Pd4Co3CuO8 (R-3m) | HSE06 | net magnetic moment μ: 0.13 μB per atom
NiAlSi (P4/nmm) | r2SCAN | net magnetic moment μ: 0.00 μB per atom
Zr2Co (I4/mmm) | WC | net magnetic moment μ: 0.23 μB per atom
NiMoF6 (R-3) | SOGGA | net magnetic moment μ: 0.00 μB per atom
KSrTiF6 (Imma) | r2SCAN+U | net magnetic moment μ: 0.11 μB per atom
Mo3Mn3N (Fd-3m) | r2SCAN | net magnetic moment μ: 0.35 μB per atom
Ba6Rh5O15 (R32) | r2SCAN | net magnetic moment μ: 0.00 μB per atom
YTi6Sn4 (R-3m) | r2SCAN | net magnetic moment μ: 0.59 μB per atom
ordered Mg0.5Cd0.5Mn2SSe2 (P1) | PBEsol (remark: not the ground state) | net magnetic moment μ: 1.67 μB per atom
Ta (Im-3m) | r2SCAN+D4 | net magnetic moment μ: 0.00 μB per atom
SrMgNiF6 (P-31c) | r2SCAN+U | net magnetic moment μ: 0.22 μB per atom
HfCrSi2 (Pbam) | r2SCAN | net magnetic moment μ: 0.05 μB per atom